DFT results

| compound | symmetry | theory | result |
|---|---|---|---|
| Sc$_4$As$_2$PS | Imma, #74 | DFT (r2SCAN) | unit cell volume (32 atoms) 620.2 Å³ |
| InScTe$_3$ | Cmc2$_1$, #36 | r²SCAN+D3(BJ) | unit cell volume 660.2 Å³; number of formula units Z 4; volume per atom 33.01 Å³ |
| SiSn$_3$O$_8$ | C2/m, #12 | PET-OMAD-S (machine-learned potential) | unit cell volume 263.2 Å³; number of formula units Z 2 |
| stannite Cu2HgSnSe4 | I-42m | rSCAN | unit cell volume (16 atoms) 395.2 Å³ |
| Tl$_2$NiF$_6$ | P$\bar{3}$m1, #164 | PET-MAD-S 1.6 (machine-learned potential) | unit cell volume 134.1 Å³; number of formula units Z 1 |
| copper cadmium germanium sulfide (Cu$_2$CdGeS$_4$) | Pc, #7 | DFT (r2SCAN) | unit cell volume (16 atoms) 317.4 Å³ |
| CuPt-ordered Ga2PAs | R3m | DFT-PBE | unit cell volume (hexagonal axes) 267.5 Å³; number of formula units Z 3 |
| Fe$_{11}$Lu$_3$C$_4$ | P6/mmm, #191 | DFT-PBE | unit cell volume 207.9 Å³; number of atoms in the cell 18 |
| Sr2ZrSnO6 | P4/mmm | SevenNet-0 (machine-learned potential) | unit cell volume 143.8 Å³; number of formula units Z 1 |
| rhombohedral lanthanum oxyfluoride | - | vdW-DF3-opt2 | unit cell volume (hexagonal axes) 284.2 Å³; number of atoms in the cell 18 |
| WMoS2Se2 | Pm | r²SCAN+D3(BJ) | unit cell volume 114.9 Å³; number of formula units Z 1; volume per atom 19.15 Å³ |
| TaZrPb$_2$O$_6$ | P4/mmm, #123 | MACE-MPA-0 (machine-learned potential) | unit cell volume (Z = 1) 143.0 Å³ |
| SnSbSe | Pnna, #52 | rev-vdW-DF2 | unit cell volume 801.7 Å³; number of atoms in the cell 24 |
| Ti2Pt2Se7Te | P3m1 | rev-vdW-DF2 | unit cell volume 268.2 Å³; number of formula units Z 1 |
| magnesium selenide (MgSe) | R3m, #160 | vdW-DF-C09 | unit cell volume (hexagonal axes) 636.7 Å³; number of atoms in the cell 24 |
| ScCuI$_4$ | C2/m, #12 | r²SCAN+D4 | unit cell volume 820.3 Å³; number of formula units Z 4; volume per atom 34.18 Å³ |
| potassium hexatitanate (K$_2$Ti$_6$O$_{13}$) | C2/m, #12 | r²SCAN+rVV10 | unit cell volume (84 atoms) 1137 Å³ |
| BiCuOSe | P4/nmm | vdW-DF3-opt2 | unit cell volume 138.9 Å³; number of atoms in the cell 8 |
| Ru$_4$TaLaGe$_3$ | I4mm, #107 | DFT (r2SCAN) | unit cell volume 304.0 Å³; number of atoms in the cell 18 |
| Mn2NiPtSb2 | R3m | DFT (r2SCAN) | unit cell volume (hexagonal axes, Z = 3) 333.4 Å³ |
| PdRuSi$_4$ | R$\bar{3}$m, #166 | DFT-PBEsol | unit cell volume (hexagonal axes) 275.9 Å³; number of formula units Z 3 |
| GaAlCuS$_3$Br | Cm, #8 | DFT (r2SCAN) | unit cell volume 302.0 Å³; number of atoms in the cell 14; volume per atom 21.57 Å³ |
| MgNaKBr$_2$Cl$_2$ | Pnma, #62 | DFT (r2SCAN) | unit cell volume 907.8 Å³; number of formula units Z 4 |
| ZrMo5Ge2 | P-4m2 | hybrid DFT (HSE06) | unit cell volume (8 atoms) 124.0 Å³ |
| Pt7Zn | Fm-3m | GFN1-xTB (tight binding) | unit cell volume 530.2 Å³; number of atoms in the cell 32; volume per atom 16.57 Å³ |
| indium suboxide (In$_2$O) | Pn$\bar{3}$m, #224 | MACE-MPA-0 (machine-learned potential) | unit cell volume 133.3 Å³; number of formula units Z 2 |
| B2 ruthenium aluminide | - | RPBE | unit cell volume (Z = 1) 27.58 Å³ |
| SmRh2Ge2 | I4/mmm | PET-OMat-S (machine-learned potential) | unit cell volume (10 atoms) 181.8 Å³ |
| AuGeP | P3m1 | optB86b-vdW | unit cell volume (Z = 1) 53.76 Å³ |
| technetium zinc gallium silicide Tc5ZnGa3Si6 | No. 2 | DFT (r2SCAN) | unit cell volume (Z = 2) 398.7 Å³; volume per atom 13.29 Å³ |
| Tl$_2$Ni$_3$Y | Cmmm, #65 | PET-OMat-S (machine-learned potential) | unit cell volume (12 atoms) 218.3 Å³; volume per atom 18.19 Å³ |
| HgCa$_2$O$_3$ | R$\bar{3}$m, #166 | r²SCAN+D3(BJ)-ATM | unit cell volume (hexagonal axes) 282.6 Å³; number of formula units Z 3 |